Simulation summary

CdRh2In [Fm-3m] by r2SCAN+SOC → unit cell volume (16 atoms) 260.4 Å³
NaCl-type zinc telluride by PET-OMAD-S (machine-learned potential) → unit cell volume (Z = 4) 181.4 Å³